Simulation summary

Q: What does r2SCAN give for V2Ru3Ga (space group P4/mmm) (remark: metallic, and in good metals electrons carry most of the heat)?
A: The bulk/shear modulus ratio is 2.13, the longitudinal wave velocity is 6.42 km s⁻¹, the sound velocity vT (shear mode) is 3.45 km s⁻¹, the mean sound speed is 3.85 km s⁻¹, the characteristic Debye temperature Θ is 483 K and the minimum lattice thermal conductivity κ_min is 1.3 W/(m·K).

Task: estimate the r2SCAN result for La2RhAu2 (space group C2/m) (remark: metallic, and in good metals electrons carry most of the heat).
Answer: bulk/shear modulus ratio 4.35, longitudinal wave velocity 3.03 km s⁻¹, sound velocity vT (shear mode) 1.27 km s⁻¹, mean sound speed 1.44 km s⁻¹, characteristic Debye temperature Θ 146 K and minimum lattice thermal conductivity κ_min 0.36 W/(m·K)

Q: What does r2SCAN+rVV10 give for BaIr2F12 (space group P-1)?
A: The bulk/shear modulus ratio is 1.75, the longitudinal wave velocity is 2.85 km s⁻¹, the sound velocity vT (shear mode) is 1.62 km s⁻¹, the mean sound speed is 1.80 km s⁻¹, the characteristic Debye temperature Θ is 225 K and the minimum lattice thermal conductivity κ_min is 0.60 W/(m·K).

Task: estimate the r2SCAN result for Ti4Ta2Ga3C3 (space group C2/c) (remark: metallic, and in good metals electrons carry most of the heat).
Answer: bulk/shear modulus ratio 1.32, longitudinal wave velocity 6.45 km s⁻¹, sound velocity vT (shear mode) 3.96 km s⁻¹, mean sound speed 4.37 km s⁻¹, characteristic Debye temperature Θ 543 K and minimum lattice thermal conductivity κ_min 1.4 W/(m·K)

Task: estimate the r2SCAN+rVV10 result for Cu5(NH3)4(CN)6 (space group P2_1/c).
Answer: bulk/shear modulus ratio 4.26, longitudinal wave velocity 4.03 km s⁻¹, sound velocity vT (shear mode) 1.70 km s⁻¹, mean sound speed 1.93 km s⁻¹, characteristic Debye temperature Θ 263 K and minimum lattice thermal conductivity κ_min 0.87 W/(m·K)

Task: estimate the r2SCAN+U result for V3OF7 (space group C222_1).
Answer: bulk/shear modulus ratio 2.26, longitudinal wave velocity 6.49 km s⁻¹, sound velocity vT (shear mode) 3.43 km s⁻¹, mean sound speed 3.83 km s⁻¹, characteristic Debye temperature Θ 482 K and minimum lattice thermal conductivity κ_min 1.3 W/(m·K)

Q: What does r2SCAN+rVV10 give for C2H4AgN3S2 (space group P21/c)?
A: The bulk/shear modulus ratio is 3.02, the longitudinal wave velocity is 3.28 km s⁻¹, the sound velocity vT (shear mode) is 1.57 km s⁻¹, the mean sound speed is 1.77 km s⁻¹, the characteristic Debye temperature Θ is 226 K and the minimum lattice thermal conductivity κ_min is 0.66 W/(m·K).

Task: estimate the r2SCAN result for Ir2TaAl (space group I4/mmm) (remark: metallic, and in good metals electrons carry most of the heat).
Answer: bulk/shear modulus ratio 2.51, longitudinal wave velocity 5.06 km s⁻¹, sound velocity vT (shear mode) 2.58 km s⁻¹, mean sound speed 2.89 km s⁻¹, characteristic Debye temperature Θ 350 K and minimum lattice thermal conductivity κ_min 0.94 W/(m·K)

Q: What does r2SCAN+U+rVV10 give for low-temperature CrI3?
A: The bulk/shear modulus ratio is 1.55, the longitudinal wave velocity is 2.48 km s⁻¹, the sound velocity vT (shear mode) is 1.46 km s⁻¹, the mean sound speed is 1.62 km s⁻¹, the characteristic Debye temperature Θ is 148 K and the minimum lattice thermal conductivity κ_min is 0.28 W/(m·K).

Q: What does r2SCAN give for Ag2NiCr2S6 (space group C2/m)?
A: The bulk/shear modulus ratio is 2.78, the longitudinal wave velocity is 4.06 km s⁻¹, the sound velocity vT (shear mode) is 2.00 km s⁻¹, the mean sound speed is 2.25 km s⁻¹, the characteristic Debye temperature Θ is 248 K and the minimum lattice thermal conductivity κ_min is 0.62 W/(m·K).

Q: What does r2SCAN give for ScHfZn4 (space group Pmmm) (remark: metallic, and in good metals electrons carry most of the heat)?
A: The bulk/shear modulus ratio is 1.50, the longitudinal wave velocity is 4.94 km s⁻¹, the sound velocity vT (shear mode) is 2.93 km s⁻¹, the mean sound speed is 3.25 km s⁻¹, the characteristic Debye temperature Θ is 378 K and the minimum lattice thermal conductivity κ_min is 0.92 W/(m·K).

Task: estimate the r2SCAN+rVV10 result for Ta2S (space group P4/nmm) (remark: metallic, and in good metals electrons carry most of the heat).
Answer: bulk/shear modulus ratio 1.47, longitudinal wave velocity 3.93 km s⁻¹, sound velocity vT (shear mode) 2.35 km s⁻¹, mean sound speed 2.60 km s⁻¹, characteristic Debye temperature Θ 302 K and minimum lattice thermal conductivity κ_min 0.73 W/(m·K)